Calculated properties

According to AM05, gamma-TiCu has a unit cell volume of 55.20 Å³ and a number of atoms in the cell of 4. At the DFT-r2SCAN level, Ca2AgSi (space group Fm-3m) shows a unit cell volume (16 atoms) of 378.6 Å³. At the DFT-HSE06 level, KNO3 (space group R32) shows a unit cell volume (hexagonal axes) of 267.0 Å³ and a number of formula units Z of 3. At the BEEF-vdW level, ordered ScW0.5Mo0.5 (space group P4mm) shows a unit cell volume of 78.88 Å³ and a number of atoms in the cell of 4.